Task: estimate the DFT-r2SCAN result for the (010) surface of wollastonite (calcium metasilicate) (P-1) (Si termination above CaO).
Answer: computed energy gap at the surface 4.11 eV

Task: estimate the r²SCAN+rVV10 result for the (010) surface of tin(II) monofluorophosphate (SnPO3F) (P21/c) (OF termination above Sn).
Answer: computed energy gap at the surface 3.68 eV

Q: What does DFT-r2SCAN give for the (011) surface of Ba4ZrN4 (P-1) (Ba termination above Ba and N) (remark: The ionisation energy lies outside the usual range, so it may be wrong)?
A: The computed energy gap at the surface is 0.46 eV.

Task: estimate the DFT-r2SCAN result for the (11-20) surface of Ag3NSeO3 (R3c) (Ag termination above O).
Answer: computed energy gap at the surface 0.94 eV

Task: estimate the r²SCAN+U result for the (100) surface of Ba2CoGe2O7 (P-421m) (O termination above Ba).
Answer: computed energy gap at the surface 2.71 eV

Task: estimate the r²SCAN+rVV10 result for the (001) surface of barium thiosilicate (Ba2SiS4) (Pnma) (Ba termination above 2 S, BaS2, Si, Si and BaS).
Answer: computed energy gap at the surface 3.51 eV

Task: estimate the DFT-r2SCAN result for the (11-1) surface of Na2PdF4 (P21/c) (ending in F over F and F).
Answer: computed energy gap at the surface 1.75 eV

Q: What does DFT-r2SCAN give for the (11-1) surface of Bi2Te2O7 (C2/m) (ending in BiO2 over Te)?
A: The computed energy gap at the surface is 2.95 eV.